DFT results

compound; symmetry; method; remark; conduction-band effective mass [mₑ]
monoclinic C7H8S; P2_1, #4; SCC-DFTB+LJ (tight binding); doubtful; 8.96